Computed values

Calculations on InAlPSb in P3m1 with LDA yield a unit-cell volume of 105.3 Å³ and a number of formula units Z of 1.
With r2SCAN, we obtain for SrTa2O6 in P-31m a volume of the conventional unit cell of 130.4 Å³, a number of atoms in the cell of 9 and a volume per atom of 14.49 Å³.
With HSE06, we obtain for CsHBr2 in I4/mcm, tetragonal a unit cell volume of 576.8 Å³, a number of atoms in the cell of 16 and a volume per atom of 36.05 Å³.
Calculations on TiMnRh2 in P4/mmm, tetragonal with SevenNet-l3i5 (machine-learned potential) yield a unit-cell volume (4 atoms) of 58.66 Å³.
Calculations on SnGe3Se8 in C2 with r2SCAN yield a cell volume V (24 atoms) of 704.1 Å³.
With r2SCAN, we obtain for Y3GaO in Pnma a volume of the conventional unit cell (20 atoms) of 425.0 Å³ and a volume per atom of 21.25 Å³.
With PBE, we obtain for CeCoSi in P4/nmm, tetragonal a unit-cell volume (Z = 2) of 109.6 Å³.
With MACE-MPA-0 (machine-learned potential), we obtain for Ti2Fe2Co2AlGa in P-4m2 a cell volume of 98.48 Å³ and a number of formula units Z of 1.
With r2SCAN+U, we obtain for MnRhSbO6 in P4_2nm, tetragonal a unit cell volume of 189.2 Å³, a number of formula units Z of 2 and a volume per atom of 10.51 Å³.
Calculations on Cs3Sb2Br9 (cesium antimony bromide) in P-3m1, trigonal with AM05 yield a unit cell volume of 556.5 Å³, a number of atoms in the cell of 14 and a volume per atom of 39.75 Å³.
Calculations on Hg7S2Te5 in R3m, rhombohedral with r2SCAN yield a unit cell volume (hexagonal axes) of 1378 Å³ and a number of atoms in the cell of 42.
Calculations on Y8Zn2In in C2/m, monoclinic with PET-MAD-S 1.6 (machine-learned potential) yield a volume of the conventional unit cell (22 atoms) of 613.9 Å³.
With PBEsol, we obtain for HfZr3Mo2Si4 in Amm2, orthorhombic a volume of the conventional unit cell of 332.7 Å³ and a number of formula units Z of 2.
With r2SCAN, we obtain for Zr5Fe4Rh in P4/mmm a unit-cell volume (Z = 1) of 168.5 Å³ and a volume per atom of 16.85 Å³.
Calculations on MgMnSeS in Pna2_1, orthorhombic with r2SCAN yield a conventional cell volume of 381.3 Å³, a number of atoms in the cell of 16 and a volume per atom of 23.83 Å³.
With LDA, we obtain for AlNbO4 (aluminium niobate) in P2_12_12, orthorhombic a cell volume V of 121.0 Å³, a number of atoms in the cell of 12 and a volume per atom of 10.08 Å³.
With rSCAN, we obtain for CuPt-ordered In0.5Al0.5P a cell volume V (hexagonal axes) of 275.2 Å³ and a number of atoms in the cell of 12.
Calculations on ordered NiGa0.5Al0.5 in Fm-3m, cubic with PBEsol yield a unit-cell volume of 188.2 Å³, a number of atoms in the cell of 16 and a volume per atom of 11.76 Å³.
With r2SCAN, we obtain for CuRhVS4 in Imma, orthorhombic a conventional cell volume of 472.1 Å³ and a number of formula units Z of 4.
Calculations on MoN (molybdenum mononitride) in R3m, rhombohedral with r2SCAN-L yield a cell volume (hexagonal axes, 12 atoms) of 121.4 Å³ and a volume per atom of 10.11 Å³.
Calculations on Ti4Ir5Zn in P4/mmm, tetragonal with r2SCAN yield a unit cell volume of 146.2 Å³ and a number of formula units Z of 1.
With LAK, we obtain for Sr2BiNbO6 in P4/mmm, tetragonal a cell volume (Z = 1) of 157.0 Å³.
Calculations on BaInO3 in Pm-3m, cubic with r2SCAN yield a volume of the conventional unit cell (Z = 1) of 75.07 Å³ and a volume per atom of 15.01 Å³.
With PBEsol, we obtain for Bi4Ti3O12 (bismuth titanate) in I4/mmm, tetragonal a cell volume V (Z = 2) of 471.3 Å³.
Calculations on KHg2 in Imma, orthorhombic with SevenNet-0 (machine-learned potential) yield a volume of the conventional unit cell of 413.0 Å³ and a number of atoms in the cell of 12.
Calculations on Hf2NbSe2Te4 in P3m1, trigonal with LDA yield a conventional cell volume of 228.2 Å³ and a number of formula units Z of 1.
Calculations on Cr2Te in Cmcm with PET-OMat-S (machine-learned potential) (remark: doubtful: it relaxed to a cell whose proportions differ from the given one's by over 8%) yield a cell volume (12 atoms) of 237.5 Å³.
With r2SCAN+rVV10, we obtain for CuAuO(SeO3) in P-1 a unit cell volume (Z = 2) of 199.8 Å³.
With r2SCAN, we obtain for Ba2Mn2Ni5ZnGe2As2 in I4/mmm, tetragonal a cell volume V of 521.9 Å³ and a number of atoms in the cell of 28.
Calculations on SrPd3O4 in Pm-3n with PBE yield a conventional cell volume of 205.3 Å³, a number of atoms in the cell of 16 and a volume per atom of 12.83 Å³.
Calculations on GeSiTe3 in P-31m with HSE06 yield a unit cell volume of 301.3 Å³ and a number of formula units Z of 2.
With PBEsol, we obtain for In2NAs in P3m1, trigonal a volume of the unit cell of 85.05 Å³ and a number of atoms in the cell of 4.